{"formula": "TiMn3RuP4", "sg": "C2/m", "xc": "r2SCAN+rVV10", "largest atomic moment [μB]": 2.91, "magnetisation [T]": 0.00, "size of the spin polarisation at Fermi level [%]": 0.00, "lead of parallel spins over the best other order [meV per magnetic atom]": -73}
{"formula": "SrFeAsO", "sg": "P21/m", "xc": "r2SCAN", "largest atomic moment [μB]": 3.62, "magnetisation [T]": 0.00, "lead of parallel spins over the best other order [meV per magnetic atom]": -252}
{"formula": "CsCuFe2Se4", "sg": "P2", "xc": "r2SCAN", "largest atomic moment [μB]": 3.42, "magnetisation [T]": 0.00, "lead of parallel spins over the best other order [meV per magnetic atom]": -384.8}
{"formula": "SnVO(PO4)", "sg": "P-1", "xc": "r2SCAN+U", "largest atomic moment [μB]": 1.53, "magnetisation [T]": 0.00, "lead of parallel spins over the best other order [meV per magnetic atom]": -1}
{"formula": "Zn2OTe", "sg": "P1", "xc": "r2SCAN+rVV10", "remark": "the magnetic order is undecided", "largest atomic moment [μB]": 0.12, "magnetisation [T]": 0.02, "size of the spin polarisation at Fermi level [%]": 7}
{"formula": "BaPd6TiSe2S6", "sg": "R-3", "xc": "r2SCAN", "remark": "the magnetic order is undecided", "largest atomic moment [μB]": 0.73, "magnetisation [T]": 0.00, "size of the spin polarisation at Fermi level [%]": 0.00, "lead of parallel spins over the best other order [meV per magnetic atom]": -1}
{"formula": "FeZrI6", "sg": "P-31c", "xc": "r2SCAN+rVV10", "largest atomic moment [μB]": 3.53, "magnetisation [T]": 0.00, "lead of parallel spins over the best other order [meV per magnetic atom]": -2}
{"formula": "CoPd2HfO6", "sg": "P-1", "xc": "r2SCAN+U", "largest atomic moment [μB]": 2.61, "magnetisation [T]": 0.00, "lead of parallel spins over the best other order [meV per magnetic atom]": -4.4}
{"formula": "YPdRuO5", "sg": "C2/c", "xc": "r2SCAN", "largest atomic moment [μB]": 1.35, "magnetisation [T]": 0.00, "lead of parallel spins over the best other order [meV per magnetic atom]": -49}
{"formula": "Zr6CN2", "sg": "P-31m", "xc": "r2SCAN", "remark": "the magnetic order is undecided", "largest atomic moment [μB]": 0.10, "magnetisation [T]": 0.16, "size of the spin polarisation at Fermi level [%]": 8}
{"formula": "HfVAs", "sg": "I4/mmm", "xc": "r2SCAN", "largest atomic moment [μB]": 0.94, "magnetisation [T]": 0.00, "size of the spin polarisation at Fermi level [%]": 0.00, "lead of parallel spins over the best other order [meV per magnetic atom]": -19}
{"formula": "Ba2NiPt2", "sg": "P-3m1", "xc": "r2SCAN", "largest atomic moment [μB]": 0.71, "magnetisation [T]": 0.00, "size of the spin polarisation at Fermi level [%]": 0.00, "lead of parallel spins over the best other order [meV per magnetic atom]": -18}
{"formula": "Ti4ZnIn3", "sg": "P4/mmm", "xc": "r2SCAN", "largest atomic moment [μB]": 0.81, "magnetisation [T]": 0.00, "size of the spin polarisation at Fermi level [%]": 0.00, "lead of parallel spins over the best other order [meV per magnetic atom]": -7}
{"formula": "Nb2MoO6", "sg": "P4_2/mnm", "xc": "r2SCAN+rVV10", "largest atomic moment [μB]": 1.03, "magnetisation [T]": 0.00, "lead of parallel spins over the best other order [meV per magnetic atom]": -71}
{"formula": "MnZr3N5", "sg": "C2/m", "xc": "r2SCAN", "largest atomic moment [μB]": 3.21, "magnetisation [T]": 0.00, "size of the spin polarisation at Fermi level [%]": 0.00, "lead of parallel spins over the best other order [meV per magnetic atom]": -45}
{"formula": "FePd5", "sg": "Cmmm", "xc": "r2SCAN", "largest atomic moment [μB]": 3.59, "magnetisation [T]": 0.70, "size of the spin polarisation at Fermi level [%]": 66, "lead of parallel spins over the best other order [meV per magnetic atom]": 72}
{"formula": "NiGeO3", "sg": "R-3", "xc": "r2SCAN+U+rVV10", "largest atomic moment [μB]": 1.69, "magnetisation [T]": 0.00, "lead of parallel spins over the best other order [meV per magnetic atom]": -2.6}
{"formula": "MgCr2C", "sg": "P63/mmc", "xc": "PBEsol", "remark": "the magnetic order is undecided", "largest atomic moment [μB]": 0.26, "magnetisation [T]": 0.15, "size of the spin polarisation at Fermi level [%]": 5, "lead of parallel spins over the best other order [meV per magnetic atom]": 0.0}
{"formula": "Bi2CuCoO6", "sg": "P1", "xc": "HSE06+D3", "largest atomic moment [μB]": 1.08, "magnetisation [T]": 0.00, "lead of parallel spins over the best other order [meV per magnetic atom]": -3}
{"formula": "Co5Ge", "sg": "Cmme", "xc": "r2SCAN", "largest atomic moment [μB]": 2.08, "magnetisation [T]": 1.50, "size of the spin polarisation at Fermi level [%]": 68, "lead of parallel spins over the best other order [meV per magnetic atom]": 45}
{"formula": "HfCoBi", "sg": "Pmma", "xc": "r2SCAN+rVV10", "largest atomic moment [μB]": 1.10, "magnetisation [T]": 0.00, "size of the spin polarisation at Fermi level [%]": 0.00, "lead of parallel spins over the best other order [meV per magnetic atom]": -17.2}
{"formula": "KTiTe2", "sg": "P2/c", "xc": "r2SCAN", "remark": "the magnetic order is undecided", "largest atomic moment [μB]": 0.96, "magnetisation [T]": 0.10}
{"formula": "Sr11Ta3O18", "sg": "P321", "xc": "r2SCAN", "largest atomic moment [μB]": 0.22, "magnetisation [T]": 0.00, "lead of parallel spins over the best other order [meV per magnetic atom]": -31}
{"formula": "Y4RuAs3", "sg": "Pm-3m", "xc": "r2SCAN", "largest atomic moment [μB]": 0.92, "magnetisation [T]": 0.06, "size of the spin polarisation at Fermi level [%]": 99, "lead of parallel spins over the best other order [meV per magnetic atom]": 14}
{"formula": "Sc3TiMnP5", "sg": "R-3m", "xc": "r2SCAN+rVV10", "remark": "the magnetic order is undecided", "largest atomic moment [μB]": 3.59, "magnetisation [T]": 0.10, "size of the spin polarisation at Fermi level [%]": 2, "lead of parallel spins over the best other order [meV per magnetic atom]": -1}
{"formula": "MgZr6O12", "sg": "R-3", "xc": "r2SCAN+rVV10", "largest atomic moment [μB]": 0.12, "magnetisation [T]": 0.10, "size of the spin polarisation at Fermi level [%]": 55, "lead of parallel spins over the best other order [meV per magnetic atom]": 7}
{"formula": "Sc2ZrGa", "sg": "P-3m1", "xc": "r2SCAN", "remark": "the magnetic order is undecided", "largest atomic moment [μB]": 0.44, "magnetisation [T]": 0.12, "size of the spin polarisation at Fermi level [%]": 53, "lead of parallel spins over the best other order [meV per magnetic atom]": 0.0}
{"formula": "C15b YMgNi4", "xc": "r2SCAN", "remark": "the magnetic order is undecided", "largest atomic moment [μB]": 0.16, "magnetisation [T]": 0.07, "size of the spin polarisation at Fermi level [%]": 26, "lead of parallel spins over the best other order [meV per magnetic atom]": 1}
{"formula": "CoCr2O6", "sg": "P42/mnm", "xc": "r2SCAN", "largest atomic moment [μB]": 1.69, "magnetisation [T]": 0.43, "size of the spin polarisation at Fermi level [%]": 100, "lead of parallel spins over the best other order [meV per magnetic atom]": 94}
{"formula": "MnCuAl", "sg": "Imma", "xc": "r2SCAN", "largest atomic moment [μB]": 3.93, "magnetisation [T]": 0.00, "size of the spin polarisation at Fermi level [%]": 0.00, "lead of parallel spins over the best other order [meV per magnetic atom]": -102}
{"formula": "YCoC", "sg": "P4_2/mmc", "xc": "r2SCAN", "largest atomic moment [μB]": 1.36, "magnetisation [T]": 0.00, "size of the spin polarisation at Fermi level [%]": 0.00, "lead of parallel spins over the best other order [meV per magnetic atom]": -71}
{"formula": "monoclinic Gd2O3", "sg": "C2/m", "xc": "r2SCAN", "remark": "the magnetic order is undecided", "largest atomic moment [μB]": 6.85, "magnetisation [T]": 0.00, "lead of parallel spins over the best other order [meV per magnetic atom]": -4}